In₂SbP in P3m1 / WC / cell volume V: 120.8 Å³ / number of atoms in the cell: 4